Calculated properties

As on S's site in DyPS4 in I41/acd (site 32g at 0.09 0.11 0.0) was studied in HSE06 (remark: 4f levels left out), where its (+1/+3) charge transition level above the VBM equals 0.22 eV, its (+1/+3) charge transition level below the CBM equals 2.99 eV, its (-1/+1) charge transition level above the VBM equals 1.71 eV and its (-1/+1) charge transition level below the CBM equals 1.50 eV. Within r²SCAN, La3Rh4In7 in C2/m is found to have a lightness (L*) of 80, a CIELAB a* of 0.00, a b* (CIELAB color) of 6 and a C* value in CIELAB color space of 6. Within r²SCAN, CoMn2N2 in I4/mmm is found to have a shear modulus of 102 GPa, an elastic modulus (E) of 248 GPa, a Poisson's ratio of 0.21, a density of 6.54 g/cm³, a bulk modulus B of 144 GPa and a universal anisotropy of 0.38. Within LDA, Ta2Nb2Ru in I4/mmm is found to have a calculated band gap of 0.00 eV. Within r2SCAN+SOC, W_Ti (site 3 of 3) in HfNbTi3C5 in R3m (1 in 12) is found to have an electronic density of states near the Fermi level (within about 0.4 eV) of 0.235 states/eV per atom. The (110) surface of BaB6 in Pm-3m (6.0 Å film) was studied in r²SCAN (remark: doubtful: so small a gap may close between the k-points), where its calculated band gap equals 0.05 eV. Within AM05+U+SOC, Gd2O3 in R-3c is found to have a largest atomic spin magnetic moment of 6.822 μ_B and a maximum absolute m_orb over all atomic sites of 0.009 μ_B. Within r2SCAN+U+rVV10, Mn5O9F in P1 (at 300 K) is found to have a wavenumber below which vibrational modes carry 50% of the heat current of 95 1/cm and a wavenumber below which vibrational modes carry 90% of the heat current of 233 1/cm. Within r²SCAN, Y2FePt4Ge3 in P-4m2 is found to have an Y 4d partial density of states at the Fermi level per eV per Y atom of 0.44, a Fe 3d partial density of states at the Fermi level per eV per Fe atom of 0.27, a Pt 5d partial density of states at the Fermi level per eV per Pt atom of 0.37, a Ge 4s partial density of states at the Fermi level per eV per Ge atom of 0.019 and a Ge 4p partial density of states at the Fermi level per eV per Ge atom of 0.30. monoclinic V2O5(001) deposited on orthorhombic Mg2SiO4(101) was studied in r2SCAN+rVV10 with HSE06 band edges, where its hole barrier from the film into the substrate equals -1.63 eV and its electron barrier from the substrate into the film equals -5.57 eV. Within r²SCAN, BaAg3 in R-3m is found to have a Ba 5d partial density of states at the Fermi level per eV per Ba atom of 0.60 and an Ag 4d partial density of states at the Fermi level per eV per Ag atom of 0.033. The (001) surface plane of LaZn2GaAl in Imm2 (outermost layer half a layer of La, subsurface Ga and, on the other side, outermost layer half a layer of La, subsurface Zn) was studied in r²SCAN, where its mean surface excess energy per unit area equals 1.52 J/m² and its directionally averaged mean tensile surface stress f equals 0.7 N/m.